crystal, symmetry, functional, result
Fe5B6, Cmmm, r²SCAN, unit-cell volume (22 atoms) 173.1 Å³
silver indium telluride, "Pmn2₁, #31", MACE-MPA-0 (machine-learned potential), volume of the conventional unit cell (Z = 2) 280.6 Å³